Simulation summary

V2Te2O9 in #14, O_i, growth conditions most conducive to defect formation by r2SCAN with HSE06 band edges (remark: further charges may be stable) -> formation energy (EF = Eg/2) 2.27 eV
IrBi2SrO6 in #14 by r2SCAN meta-GGA -> m* of holes at 11° from the c-axis 1.8 mₑ, hole effective mass along [010] 2.3 mₑ, hole effective mass at 11° from the normal to the bc plane 9.2 mₑ